Simulation summary

- tetragonal Po1 Si1 Zr1 (P4/nmm, no. 129): r²SCAN+rVV10 magnetic moment per atom 0.00 Bohr magnetons per atom
- MnSn2 (I4/mcm): DFT-LDA magnetic moment per atom 0.80 Bohr magnetons per atom
- trigonal hafnium niobium selenide HfNbSe4 (P3m1, no. 156): r²SCAN+rVV10 (remark: the magnetic order is undecided) magnetic moment per atom 0.15 Bohr magnetons per atom
- tetragonal iron aluminum nitride FeAl4N5 (I-4, no. 82): r2SCAN meta-GGA magnetic moment per atom 0.00 Bohr magnetons per atom